Calculated properties

When SrGaS3 (Pbca) is calculated with r²SCAN, the unit cell volume is 940.4 Å³, the number of atoms in the cell is 40 and the volume per atom is 23.51 Å³. When SrFeNO2 (P4/mmm) is calculated with SevenNet-0 (machine-learned potential), the unit cell volume is 59.84 Å³, the number of atoms in the cell is 5 and the volume per atom is 11.97 Å³. When Mo2NiRh (Pmm2) is calculated with AM05, the unit cell volume is 53.98 Å³ and the number of atoms in the cell is 4. When NiAs-type CuSn (P6_3/mmc) is calculated with r²SCAN, the unit cell volume is 74.32 Å³ and the number of formula units Z is 2. When MgHgS2 (R3m) is calculated with PET-MAD-S 1.6 (machine-learned potential), the unit cell volume (hexagonal axes) is 292.7 Å³ and the number of formula units Z is 3. When W2S3Te (Imm2) is calculated with rVV10, the unit cell volume is 500.0 Å³ and the number of atoms in the cell is 24. We ran r²SCAN on Bi4ZnSi3O13 (P6_3) and found that its unit cell volume (Z = 2) is 548.1 Å³ and its volume per atom is 13.05 Å³. When Rb3AgCl4 (Pm-3m) is calculated with PET-OMAD-S (machine-learned potential), the unit cell volume (8 atoms) is 247.2 Å³. We ran PBEsol on MoAlSi (P3_112) and found that its unit cell volume is 126.5 Å³ and its number of formula units Z is 3. We ran LDA on Ba2SrS3 (Immm) and found that its unit cell volume is 352.6 Å³, its number of atoms in the cell is 12 and its volume per atom is 29.39 Å³. When TaWC2 (P4/mmm) is calculated with PET-OMAD-S (machine-learned potential), the unit cell volume is 42.42 Å³, the number of atoms in the cell is 4 and the volume per atom is 10.61 Å³. We ran PBEsol on zinc-blende beryllium sulfide and found that its unit cell volume (Z = 4) is 113.2 Å³.